Simulation summary

RhNbGe in Pnma, no. 62 | r2SCAN+SOC (remark: The undoped crystal's own electrons and holes change the coefficient by 10 μV/K or more up to 10²¹ per cm³ at 300 K, up to 10²¹ at 600 K and up to 10²¹ at 900 K, and the second set's often at heavier doping and lower temperature too. Those values hang on the overlap, and on giving electrons and holes the same relaxation time. HSE06 gives these bands no gap) | 300 K thermoelectric power (TEP) without doping 17 μV K⁻¹ | 600 K thermoelectric power (TEP) without doping 15 μV K⁻¹ | 900 K thermoelectric power (TEP) without doping 13 μV K⁻¹
Al3NiPtRu in P4mm, no. 99 | PBEsol | resistivity ρ at 300 K 11.6 uOhm cm
MoLiNaO4 in Cmcm, no. 63 | r2SCAN shifted to the HSE06 gap | long-wavelength refractive index 1.84 | ε∞ 3.38 | real part of the complex refractive index at 589 nm 1.87 | birefringence Δn at long wavelengths 0.064 | birefringence (λ = 589 nm) 0.068 | V-number 33
AlTi3N2 in P63/mmc | r2SCAN | unscreened plasma energy ħω_pl 2.7 eV | rms Fermi velocity 0.26 ×10⁶ m/s | DOS at EF summed over both spin channels 0.48 per eV per atom | electron–phonon coupling constant λ 0.52 | electron-phonon coupling parameter for transport 0.52 | energy below which phonons contribute 50% of the transport coupling constant λtr 35 meV
CaPb3S4 in Cmmm | r2SCAN+SOC | spin splitting of the valence band 0.00 meV | valence-band spin-splitting strength αv 0.00 eV Å | conduction-band spin splitting 0.00 meV | CB spin-splitting coefficient α 0.00 eV Å
ordered Mg0.5Zn0.5Ag in Fm-3m, no. 225, neutral Ag vacancy, Ag-rich limit | r2SCAN | E_f 0.20 eV
In2ZnSeS3 in P1, no. 1, hole transport | HSE06+SOC | Seebeck coefficient at 600 K and a carrier concentration of 1e+18 cm⁻³ 616 μV K⁻¹ | Seebeck coefficient at 600 K and a carrier concentration of 1e+19 cm⁻³ 420 μV K⁻¹ | Seebeck coefficient at 600 K and a carrier concentration of 1e+20 cm⁻³ 240 μV K⁻¹ | Seebeck coefficient at 600 K and a carrier concentration of 1e+21 cm⁻³ 117 μV K⁻¹
RhTi4C2Se in P-6m2, no. 187 | r2SCAN (remark: metallic, and in good metals electrons carry most of the heat) | bulk/shear modulus ratio 2.24 | compressional wave velocity 6.89 km s⁻¹ | transverse sound velocity 3.64 km s⁻¹ | average sound speed v_avg 4.07 km s⁻¹ | ΘD 515 K | minimum lattice thermal conductivity κ_min 1.4 W/(m·K)